At the PBEsol+DMFT level, PtCo2Pd in P3m1, trigonal shows a largest long-lived d-shell local moment in the paramagnetic state of 1.242 Bohr magnetons, a largest instantaneous d-electron local moment of 1.780 Bohr magnetons and a quasiparticle mass renormalisation of 2.685.